First-principles data

Ca2InBi3 in C2/c, monoclinic was studied in r2SCAN+rVV10, where its hull distance equals 116 meV atom⁻¹, its E_coh equals 3.02 eV/atom, its N(E_F) equals 0.43 per eV per atom, its unrenormalised electronic heat capacity coefficient equals 6.12 mJ/(mol K²), its ρ equals 7.59 g cm⁻³ and its energy of formation including the spin-orbit interaction equals -0.570 eV/atom.

MnRu5Ga4 in P4/mmm was studied in r2SCAN, where its hull distance equals 30 meV atom⁻¹, its E_coh equals 4.91 eV/atom, its N(E_F) equals 0.64 per eV per atom, its unrenormalised electronic heat capacity coefficient equals 15.1 mJ/(mol K²) and its ρ equals 10.37 g cm⁻³.

Within r2SCAN, Y2MnIr3 in P6_3/mmc, hexagonal is found to have a hull distance of 18 meV atom⁻¹, an E_coh of 6.28 eV/atom, a N(E_F) of 0.65 per eV per atom, an unrenormalised electronic heat capacity coefficient of 9.12 mJ/(mol K²), a ρ of 12.59 g cm⁻³ and an energy of formation including the spin-orbit interaction of -0.811 eV/atom.

Within r2SCAN, Ba6PtZn in P-31c is found to have a hull distance of 40 meV atom⁻¹, an E_coh of 2.73 eV/atom, a N(E_F) of 0.66 per eV per atom, an unrenormalised electronic heat capacity coefficient of 12.56 mJ/(mol K²), a ρ of 4.24 g cm⁻³ and an energy of formation including the spin-orbit interaction of -0.291 eV/atom.

Pd2RhGe in Fmmm, orthorhombic was studied in r2SCAN, where its hull distance equals 71 meV atom⁻¹, its E_coh equals 4.72 eV/atom, its N(E_F) equals 0.60 per eV per atom, its unrenormalised electronic heat capacity coefficient equals 5.64 mJ/(mol K²) and its ρ equals 11.06 g cm⁻³.

Within r2SCAN, Na4Ag3Cl8 in C2/m, monoclinic is found to have a hull distance of 26 meV atom⁻¹, an E_coh of 2.94 eV/atom, a N(E_F) of 0.39 per eV per atom, an unrenormalised electronic heat capacity coefficient of 13.7 mJ/(mol K²) and a ρ of 3.50 g cm⁻³.

Within r2SCAN, Mg2RuGa6 in P-3m1, trigonal is found to have a hull distance of 85 meV atom⁻¹, an E_coh of 3.15 eV/atom, a N(E_F) of 0.28 per eV per atom, an unrenormalised electronic heat capacity coefficient of 5.94 mJ/(mol K²) and a ρ of 6.13 g cm⁻³.

Within r2SCAN, CaCoP in P2_13, cubic is found to have a hull distance of 111 meV atom⁻¹, an E_coh of 4.20 eV/atom, a N(E_F) of 0.27 per eV per atom, an unrenormalised electronic heat capacity coefficient of 1.89 mJ/(mol K²) and a ρ of 4.15 g cm⁻³.